{"formula": "L12 hafnium trialuminide (HfAl3)", "sg": "No. 221", "xc": "r2SCAN, harmonic", "edge wavenumber ratio ν_high/ν_low for the first gap in the r2SCAN lattice vibration spectrum (1 in the absence of a gap)": 1.18, "r2SCAN-calculated energy of zero-point motion [meV per atom]": 42.4, "phonon entropy at 298 K calculated with r2SCAN [J/(mol K)]": 104.4}
{"formula": "Al2HfZn", "sg": "No. 123", "xc": "r2SCAN, harmonic", "edge wavenumber ratio ν_high/ν_low for the first gap in the r2SCAN lattice vibration spectrum (1 in the absence of a gap)": 1, "r2SCAN-calculated energy of zero-point motion [meV per atom]": 38.2, "phonon entropy at 298 K calculated with r2SCAN [J/(mol K)]": 114.4}